With r2SCAN+rVV10 shifted to the HSE06 gap, we obtain for InGeS3 [P-31m] a theoretical onset above band gap of 0.99 eV, an onset of direct absorption at 10 per μm of 3.13 eV, a direct absorption at 589 nm of 0.00 per μm and an efficiency of an ideal solar cell 0.5 μm thick by direct absorption of 3.9 %.
Calculations on KBeVTe3 [P21/m] with r2SCAN+rVV10 shifted to the HSE06 gap yield a theoretical onset above band gap of 0.47 eV, an onset of direct absorption at 10 per μm of 1.09 eV, a direct absorption at 589 nm of 19 per μm and an efficiency of an ideal solar cell 0.5 μm thick by direct absorption of 0.7 %.